First-principles data

HfZrSiGeO8 (I-4m2) by PBEsol → cell volume V 272.0 Å³, number of formula units Z 2
D022 VNi3 by r2SCAN → cell volume V (8 atoms) 86.84 Å³
TiW2Sb (P42/mmc) by BEEF-vdW → cell volume V 135.8 Å³, number of formula units Z 2
Zr2WV3 (R-3m) by r2SCAN+rVV10+SOC → cell volume V (hexagonal axes) 302.7 Å³, number of atoms in the cell 18
Nb2WVS8 (Pmm2) by rVV10 → cell volume V 231.2 Å³, number of atoms in the cell 12
SnTa4Se8 (P63/mmc) by r2SCAN → cell volume V 633.1 Å³, number of atoms in the cell 26
Ag2HgSnS2Te2 (C2) by rev-vdW-DF2 → cell volume V 461.3 Å³, number of formula units Z 2, volume per atom 28.83 Å³
Rh2TiSn (Pmma) by r2SCAN → cell volume V (8 atoms) 128.0 Å³, volume per atom 16.00 Å³
NdScSb (I4/mmm) by PET-OMat-S (machine-learned potential) → cell volume V (Z = 4) 331.1 Å³, volume per atom 27.59 Å³
ReWS2Se2 (P3m1) by r2SCAN+rVV10 → cell volume V (6 atoms) 114.9 Å³
RhPt3B4 (C222) by PBEsol (remark: doubtful: it relaxed to a cell whose proportions differ from the given one's by over 8%) → cell volume V 214.7 Å³, number of atoms in the cell 16
luzonite Al0.25Ga0.75As by GFN1-xTB (tight binding) → cell volume V 187.2 Å³, number of atoms in the cell 8
La2AlSi2 (Immm) by r2SCAN → cell volume V 235.9 Å³, number of atoms in the cell 10, volume per atom 23.59 Å³
ordered InSb0.2As0.8 (I4/mmm) by r2SCAN → cell volume V 481.6 Å³, number of atoms in the cell 20
Ru2Ni2GeSi3 (Pm) by PBE → cell volume V (8 atoms) 106.4 Å³
Ba2Fe2O5 (Imma) by r2SCAN+U → cell volume V (Z = 4) 529.9 Å³